Computed values

We ran r2SCAN meta-GGA on a complex of N at the O position and Y at the Hf position in hafnium silicate [I4_1/amd] (remark: the host may rearrange around N_O–Y_Hf(+1)) and found that its binding energy (energy cost of separating the pair) for N_O•• + Y_Hf′ -> (N_O-Y_Hf)• is 0.79 eV.
We ran HSE06 hybrid DFT on a complex of antisite Zn on the Ga sublattice and an In vacancy in IGZO [P2/m] (ordered arrangement of the alloy atoms) (remark: Zn_Ga–v_In(0) can rearrange into a lower defect; the host may rearrange around Zn_Ga–v_In(0); Zn_Ga–v_In can rearrange into a lower defect; the host may rearrange around v_In(0)) and found that its binding energy (energy cost of separating the pair) for Zn_Ga× + V_In× -> (Zn_Ga-V_In)× is 0.70 eV.
We ran HSE06 hybrid DFT on a complex of P at the Si position and S at the C position in 4H-silicon carbide and found that its binding energy (energy cost of separating the pair) for P_Si• + S_C•• -> (P_Si-S_C)••• is -1.39 eV, its binding energy (energy cost of separating the pair) for P_Si• + S_C• -> (P_Si-S_C)•• is -0.16 eV and its binding energy (energy cost of separating the pair) for P_Si• + S_C× -> (P_Si-S_C)• is 1.22 eV.
We ran PBE0 on a complex of C at the Al position and a H interstitial defect in corundum (alumina) and found that its binding energy (energy cost of separating the pair) for C_Al′ + H_i• -> (C_Al-H_i)× is 4.08 eV.
We ran r2SCAN meta-GGA on a complex of Ga at the Si position and Sn at the Si position in low quartz (silica) (remark: the host may rearrange around Ga_Si–Sn_Si(+1)) and found that its binding energy (energy cost of separating the pair) for Ga_Si• + Sn_Si× -> (Ga_Si-Sn_Si)• is 0.04 eV.
We ran HSE06 hybrid DFT on F on O's site next to Y on Hf's site in HfZrO4 [Pc] (an ordered alloy) and found that its binding energy (energy cost of separating the pair) for Fermi energy at mid-gap is 0.38 eV and its binding energy (energy cost of separating the pair) for neutral defects is 5.04 eV.
We ran HSE06 hybrid DFT on a complex of Ga at the Ge position and Si at the Ge position in rutile germanium dioxide and found that its binding energy (energy cost of separating the pair) for Ga_Ge× + Si_Ge× + h⁺ -> (Ga_Ge-Si_Ge)• is 0.19 eV, its binding energy (energy cost of separating the pair) for Ga_Ge× + Si_Ge× -> (Ga_Ge-Si_Ge)× is 0.16 eV and its binding energy (energy cost of separating the pair) for Ga_Ge′ + Si_Ge× -> (Ga_Ge-Si_Ge)′ is 0.05 eV.
We ran r2SCAN meta-GGA on C on Si's site next to interstitial O in β-Si3N4 [P63/m] (remark: C_Si–O_i(+2) can rearrange into a lower defect; C_Si–O_i can rearrange into a lower defect; the host may rearrange around C_Si–O_i(+2)) and found that its binding energy (energy cost of separating the pair) for C_Si• + O_i• -> (C_Si-O_i)•• is 1.22 eV.
When a complex of O at the N position and a native N interstitial in wurtzite gallium nitride [P6_3mc] is calculated with HSE06 hybrid DFT (remark: the host may rearrange around O_N–N_i(+1)), the binding energy (energy cost of separating the pair) for O_N• + N_i× -> (O_N-N_i)• is 0.19 eV.
When a complex of Sc at the Hf position and Sc at the Hf position in hafnium oxide [Pca2_1] is calculated with PBE0 (remark: the host may rearrange around Sc_Hf–Sc_Hf(+1); the host may rearrange around Sc_Hf(+1)), the binding energy (energy cost of separating the pair) for Sc_Hf× + Sc_Hf• -> (Sc_Hf-Sc_Hf)• is 1.06 eV.
We ran HSE06 hybrid DFT on a complex of Be at the B position and an As vacancy in cubic boron arsenide [F-43m] (remark: Be_B–v_As(-1) can rearrange into a lower defect; Be_B–v_As can rearrange into a lower defect; v_As(-1) can rearrange into a lower defect) and found that its binding energy (energy cost of separating the pair) for Fermi energy at the conduction band edge is 0.48 eV.
We ran PBE0 on a complex of Y at the Al position and a native N interstitial in wurtzite aluminum nitride [P6_3mc] and found that its binding energy (energy cost of separating the pair) for Y_Al• + N_i•• -> (Y_Al-N_i)••• is 0.30 eV, its binding energy (energy cost of separating the pair) for Y_Al× + N_i•• -> (Y_Al-N_i)•• is 0.19 eV, its binding energy (energy cost of separating the pair) for Y_Al× + N_i• -> (Y_Al-N_i)• is 0.06 eV, its binding energy (energy cost of separating the pair) for Y_Al× + N_i× -> (Y_Al-N_i)× is 0.46 eV, its binding energy (energy cost of separating the pair) for Y_Al× + N_i′ -> (Y_Al-N_i)′ is 0.55 eV and its binding energy (energy cost of separating the pair) for Y_Al× + N_i′′′ -> (Y_Al-N_i)′′′ is 0.92 eV.
When Sb on Sn's site next to a vacancy of O in rutile SnO2 [P42/mnm] is calculated with HSE06 hybrid DFT, the binding energy (energy cost of separating the pair) for Fermi energy at the valence band edge is -1.02 eV, the binding energy (energy cost of separating the pair) for Fermi energy at mid-gap is -1.02 eV, the binding energy (energy cost of separating the pair) for Fermi energy at the conduction band edge is 0.64 eV and the binding energy (energy cost of separating the pair) for neutral defects is 0.64 eV.
We ran HSE06 hybrid DFT on a complex of Mg at the B position and antisite N on the B sublattice in hexagonal boron nitride and found that its binding energy (energy cost of separating the pair) for Fermi energy at mid-gap is 1.24 eV and its binding energy (energy cost of separating the pair) for neutral defects is 2.17 eV.
When a complex of an O vacancy and a H interstitial defect in β-gallium oxide is calculated with HSE06 hybrid DFT, the binding energy (energy cost of separating the pair) for Fermi level at the host's own trapped hole's level is -0.51 eV and the binding energy (energy cost of separating the pair) for Fermi energy at mid-gap is -0.51 eV.
We ran HSE06 hybrid DFT on a complex of a substitutional Zn dopant and a lattice vacancy in diamond cubic silicon [Fd-3m] (remark: the host may rearrange around v_Si(-2)) and found that its binding energy (energy cost of separating the pair) for Fermi energy at the conduction band edge is 1.10 eV.
We ran HSE06 hybrid DFT on a complex of an O vacancy and a Ti vacancy in anatase (titanium dioxide) (remark: the host may rearrange around v_O–v_Ti(+1); the host may rearrange around v_Ti(-1)) and found that its binding energy (energy cost of separating the pair) for V_O•• + V_Ti′ -> (V_O-V_Ti)• is 1.22 eV.
When B on Mg's site next to Ti on Mg's site in MgO [Fm-3m] is calculated with r2SCAN meta-GGA (remark: B_Mg–Ti_Mg(-2) has rearranged away from the named sites; the host may rearrange around B_Mg–Ti_Mg(-2); some electrons of B_Mg–Ti_Mg(-2) may be the host's own; B_Mg–Ti_Mg can rearrange into a lower defect; some electrons of B_Mg(-2) may be the host's own), the binding energy (energy cost of separating the pair) for B_Mg′′ + Ti_Mg× -> (B_Mg-Ti_Mg)′′ is 1.65 eV.
When a complex of P at the Te position and a Cd vacancy in zinc blende cadmium telluride is calculated with r2SCAN meta-GGA (remark: P_Te–v_Cd can rearrange into a lower defect), the binding energy (energy cost of separating the pair) for P_Te′ + V_Cd′ -> (P_Te-V_Cd)′′ is -0.16 eV.